1. NiCu$_2$Au (#139): r2SCAN electric field gradient (EFG) V$_{zz}$ at nickel nuclei 0.52 ×10²¹ V/m², Ni quadrupolar asymmetry parameter η$_Q$ 0.00, Ni NQCC (absolute value) 2.05 MHz, position of the highest-frequency peak in the nickel NQR spectrum 1.02 MHz, electric field gradient (EFG) V$_{zz}$ at copper nuclei -0.93 ×10²¹ V/m², Cu quadrupolar asymmetry parameter η$_Q$ 0.00
2. Mg$_{14}$NiVO$_{16}$ (#47): r²SCAN+U electric field gradient (EFG) V$_{zz}$ at nickel nuclei -1.19 ×10²¹ V/m², Ni quadrupolar asymmetry parameter η$_Q$ 0.10, Ni NQCC (absolute value) 4.68 MHz, position of the highest-frequency peak in the nickel NQR spectrum 2.34 MHz, electric field gradient (EFG) V$_{zz}$ at vanadium nuclei -1.15 ×10²¹ V/m², V quadrupolar asymmetry parameter η$_Q$ 0.53
3. YAg$_7$Al$_5$ (#44): r2SCAN electric field gradient (EFG) V$_{zz}$ at yttrium nuclei 1.25 ×10²¹ V/m², Y quadrupolar asymmetry parameter η$_Q$ 0.21
4. Ca2VO4 (Pbam): r²SCAN+U electric field gradient (EFG) V$_{zz}$ at calcium nuclei -3.17 ×10²¹ V/m², Ca quadrupolar asymmetry parameter η$_Q$ 0.14, Ca NQCC (absolute value) 3.13 MHz, position of the highest-frequency peak in the calcium NQR spectrum 0.669 MHz, electric field gradient (EFG) V$_{zz}$ at vanadium nuclei 1.99 ×10²¹ V/m², V quadrupolar asymmetry parameter η$_Q$ 0.52